Calculated properties

Calculations on LaAu2Zn2 (I4/mmm) with MACE-MPA-0 (machine-learned potential) yield a unit-cell volume (10 atoms) of 211.7 Å³. Calculations on BeCdMgS4Sn (I-4) with HSE06 hybrid DFT yield a volume of the conventional unit cell (Z = 2) of 364.0 Å³ and a volume per atom of 22.75 Å³. Calculations on CsPr(CO3)2 (C2/c) with r2SCAN+rVV10 yield a conventional cell volume (40 atoms) of 606.8 Å³. With DFT (PBEsol), we obtain for AgNb3PtW3 (Pmmm) a cell volume V of 130.7 Å³ and a number of formula units Z of 1. Calculations on La2Mn3Si2 (P21/c) with DFT (PBE) yield a volume of the unit cell (28 atoms) of 567.6 Å³ and a volume per atom of 20.27 Å³. With PET-OMAD-S+D3(BJ) (machine-learned potential), we obtain for C10H4N2S2 (P-1) a volume of the conventional unit cell (18 atoms) of 210.0 Å³. With PBEsol+D3(BJ), we obtain for wurtzite MgTe a volume of the unit cell (4 atoms) of 129.5 Å³ and a volume per atom of 32.37 Å³. With DFT (PBE), we obtain for Ga2LiPt (Fm-3m) a volume of the conventional unit cell of 235.5 Å³ and a number of atoms in the cell of 16. With DFT (PBEsol), we obtain for Ge3SiTi2 (C2) a unit cell volume (12 atoms) of 180.8 Å³. Calculations on Ba8Pd4STe3 (C2/m) with PET-OMAD-S+D3(BJ) (machine-learned potential) yield a unit cell volume of 1116 Å³ and a number of atoms in the cell of 32. Calculations on CuK2NbS4 (Fddd) with HSEsol yield a unit cell volume of 1652 Å³, a number of atoms in the cell of 64 and a volume per atom of 25.81 Å³. With MACE-MPA-0 (machine-learned potential), we obtain for N2PSnZr4 (P-6m2) a conventional cell volume of 130.4 Å³ and a number of atoms in the cell of 8.